Crystal & Space group & Method & Optical dielectric constant (real part, 633 nm) & Optical dielectric constant (imaginary part, 633 nm) \\
\hline
VSiP & C2/m, monoclinic & DFT-r2SCAN & 20 & 29 \\